At the r²SCAN level, rhombohedral YTlSe2 (R-3m, No. 166) shows a volume of the conventional unit cell (hexagonal axes) of 349.7 Å³ and a number of formula units Z of 3. According to r2SCAN+D4, rhombohedral P8S19 (R3, No. 146) has a cell volume V (hexagonal axes) of 2406 Å³ and a number of atoms in the cell of 81. According to GGA-PBEsol, LaYSb2 (P4/mmm) has a cell volume V of 124.7 Å³ and a number of atoms in the cell of 4. At the r²SCAN level, beta-LiGaO2 shows a unit cell volume of 171.5 Å³ and a number of atoms in the cell of 16. At the r2SCAN+rVV10 level, monoclinic Cs2BiHgI6 (P21/c, No. 14) shows a volume of the conventional unit cell of 904.2 Å³, a number of atoms in the cell of 20 and a volume per atom of 45.21 Å³. At the r²SCAN level, ScB (Pmmm) shows a unit cell volume (16 atoms) of 218.2 Å³. At the HSE12 level, Pt3Rh (Pm-3m) shows a unit cell volume (4 atoms) of 58.68 Å³. According to GGA-PBE, Nb4C3N (Fmm2) has a unit cell volume (Z = 4) of 365.4 Å³. At the r2SCAN+rVV10 level, tetragonal Fe4CoSi (P4/mmm, No. 123) shows a unit cell volume of 67.74 Å³, a number of atoms in the cell of 6 and a volume per atom of 11.29 Å³. According to PET-OMat-S (machine-learned potential), orthorhombic Mn2B2Si (Cmmm, No. 65) has a unit cell volume (Z = 2) of 87.11 Å³. According to PBE+U, La2Cr2SiO9 (C2/m) has a conventional cell volume (56 atoms) of 691.0 Å³. At the r2SCAN+rVV10 level, NaCl-type ThS shows a unit cell volume (8 atoms) of 186.1 Å³ and a volume per atom of 23.27 Å³. At the r²SCAN level, rhombohedral Cu3MoO6 (R3c, No. 161) shows a conventional cell volume (hexagonal axes, Z = 6) of 663.0 Å³. At the PET-OMat-S (machine-learned potential) level, monoclinic SrAgVTe3 (P21/m, No. 11) shows a cell volume of 334.1 Å³, a number of formula units Z of 2 and a volume per atom of 27.85 Å³. According to r²SCAN, monoclinic LaVOSe2 (C2/m, No. 12) has a unit-cell volume (Z = 4) of 388.0 Å³ and a volume per atom of 19.40 Å³. At the HSE level, trigonal LiSrCuCl6 (P312, No. 149) shows a unit cell volume of 218.6 Å³ and a number of formula units Z of 1.